Computed values

Formula; Symmetry; Functional; Result
MgZnGa4Se6Te2; #5; PET-OMat-S (machine-learned potential); "volume of the conventional unit cell 768.4 Å³; number of atoms in the cell 28"
CuAlS2; R-3m; HSE06; "unit cell volume (hexagonal axes) 223.6 Å³; number of formula units Z 3"
RbPt2Se2S; #12; HSE06; "volume of the conventional unit cell 633.6 Å³; number of atoms in the cell 24"
GaCuO2; #12; MACE-MPA-0 (machine-learned potential); "unit cell volume 91.85 Å³; number of atoms in the cell 8; volume per atom 11.48 Å³"
fcc Co; -; PBE; volume of the unit cell (4 atoms) 43.57 Å³
Heusler TiFe2Sn; #225; PBE; unit-cell volume (16 atoms) 223.3 Å³
Pb4S2SeTe; Pmm2; rev-vdW-DF2; "unit cell volume 231.4 Å³; number of formula units Z 1"
Ag2GaAlTe4; I-4; r2SCAN+rVV10; "conventional cell volume 483.2 Å³; number of atoms in the cell 16; volume per atom 30.20 Å³"
WN; P63mc; MACE-MPA-0 (machine-learned potential); "volume of the conventional unit cell 48.09 Å³; number of formula units Z 2; volume per atom 12.02 Å³"
ThSb2; #129; r2SCAN+rVV10; "unit cell volume (Z = 2) 176.8 Å³; volume per atom 29.46 Å³"
RbCuNi2S4; #12; r2SCAN; "volume of the unit cell 372.8 Å³; number of atoms in the cell 16"
PrTb3; #194; r2SCAN; cell volume (8 atoms) 272.2 Å³
B2 TiRu; -; HSE06; "volume of the conventional unit cell (2 atoms) 28.40 Å³; volume per atom 14.20 Å³"
In2Sn4Te; #164; r2SCAN; "unit-cell volume 499.7 Å³; number of formula units Z 2"
CaCdZnO3; #11; PET-OMAD-S (machine-learned potential); "volume of the conventional unit cell 143.1 Å³; number of atoms in the cell 12"
PbRu2SnO6; P4/mmm; PBEsol; unit cell volume (10 atoms) 120.6 Å³